Simulation summary

| Compound | Symmetry | Functional | Remark | Result |
|---|---|---|---|---|
| Hg(ClO3)(OH) | Pbcm | r2SCAN+rVV10 | - | unit cell volume 375.5 Å³; number of atoms in the cell 28 |
| Sn6TeSe3S4 | No. 1 | PBEsol | - | unit cell volume 373.6 Å³; number of formula units Z 1 |
| Ag5AlS4 (silver aluminum sulfide) | No. 7 | r2SCAN+rVV10 | - | unit cell volume (Z = 2) 395.2 Å³; volume per atom 19.76 Å³ |
| PbSiN2 | No. 122 | MACE-MPA-0 (machine-learned potential) | doubtful: it relaxed to a cell whose proportions differ from the given one's by over 8% | unit cell volume 218.6 Å³; number of formula units Z 4 |